Calculated properties

compound	symmetry	case	method	remark	result
lithium iron nitride Li6FeN4	P42/nmc, no. 137	-	r2SCAN	-	band-gap shift per unit pressure 1.9 meV/GPa; computed band gap volume deformation potential -0.18 eV; computed rate of change of the minimum vertical gap with the natural logarithm of volume -0.20 eV; volume scaling exponent of the magnetic moment 0.18; bulk modulus 90.6 GPa
ZrGe5N8	I-4	neutral Ge vacancy (site 1 of 2), 28-atom cell, from the pure elements	r2SCAN+D3(BJ)	doubtful: it includes the strain energy of another functional's geometry	defect formation enthalpy ΔHf 7.83 eV
calcium platinum boride Ca2Pt6B	Fm-3m, no. 225	-	r2SCAN	-	enthalpy of formation -0.81 eV per atom
intermetallic Ag5Cu2	C2/m, no. 12	-	r2SCAN	-	cell parameter a 9.577 Å; unit-cell parameter b 2.875 Å; unit-cell parameter c 7.955 Å; mass per unit volume 10.11 g/cc; mean nearest-neighbour distance 2.641 Å; conventional-cell β 91.45 degrees
C2H3N3O4SZn	P-1, no. 2	-	r2SCAN+rVV10	-	effective electron mass at 21° to the a direction 7.9 mₑ; conduction-band effective mass at 11° from [1−10] 22 mₑ
strontium gallium tantalum oxide Sr4GaTaO8	Cmmm, no. 65	free carriers (electrons)	r2SCAN with spin–orbit coupling	-	maximum PF/τ at 300 K 6.8 ×10¹⁰ W/(m K² s); maximum PF/τ at 600 K 19 ×10¹⁰ W/(m K² s); maximum PF/τ at 900 K 27 ×10¹⁰ W/(m K² s)
Ag2NiPO4	Pmn21, no. 31	-	r2SCAN+U	-	enthalpy of formation -1.33 eV per atom
P2/c MgWO4(110) on R-3c InF3(10-14)	-	-	r2SCAN+rVV10	-	W_sep 2.15 J/m²; shortest interatomic distance across the interface 1.88 Å; interface dipole -1.17 eV
cubic carbon(110) covered by bcc niobium(110)	-	-	r2SCAN+rVV10	-	shortest interatomic distance across the interface 2.06 Å
cerium hafnium oxide CeHf3O8	P1, no. 1	missing Hf atom, 1a site (0.48, 0.51, 0.95), most favorable growth conditions for the defect	r2SCAN with HSE06 band edges	-	midgap formation energy 5.18 eV
magnesium manganese tungsten nitride Mg2MnWN4	P21/m, no. 11	-	r2SCAN	-	largest local moment 2.62 μB; μ_0M_s 0.00 T; magnitude of the spin polarization at the Fermi level 0.00 %; energy of the lowest non-ferromagnetic order relative to the ferromagnetic state -20.8 meV per magnetic atom
strontium iridium oxide SrIrO4	Pbcm, no. 57	-	r2SCAN	-	1D u_rms(Sr) at 298 K 0.083 Å; 1D u_rms(Ir) at 298 K 0.056 Å; 1D u_rms(O) at 298 K 0.084 Å